With TASK, we obtain for AlGaAsSb (space group Cc, monoclinic) a harmonic mean of the directional hole effective masses of 0.215 m_e.